DFT results

When As2S (space group Cmcm) is calculated with r2SCAN+rVV10, the volume of the conventional unit cell (12 atoms) is 305.9 Å³.
We ran r2SCAN+rVV10 on Cu2Ni (space group No. 164) and found that its volume of the conventional unit cell is 32.68 Å³ and its number of formula units Z is 1.
We ran r2SCAN+rVV10 on Cr2NiSe4 (space group No. 12) and found that its volume of the conventional unit cell (Z = 2) is 258.3 Å³.
When Cd2SeS (space group No. 156) is calculated with DFT (PBEsol), the volume of the conventional unit cell is 105.9 Å³, the number of formula units Z is 1 and the volume per atom is 26.48 Å³.
When WSc (space group No. 129) is calculated with r2SCAN meta-GGA, the volume of the conventional unit cell (4 atoms) is 79.12 Å³ and the volume per atom is 19.78 Å³.
We ran MACE-MPA-0 (machine-learned potential) on In2AlAs3 (space group Cmc21) and found that its volume of the conventional unit cell (Z = 4) is 658.0 Å³.
We ran r2SCAN meta-GGA on ZrMnO4 (space group P21/c) and found that its volume of the conventional unit cell is 131.5 Å³ and its number of formula units Z is 2.
We ran r2SCAN meta-GGA on Dy2SeS2 (space group No. 164) and found that its volume of the conventional unit cell is 122.0 Å³, its number of formula units Z is 1 and its volume per atom is 24.39 Å³.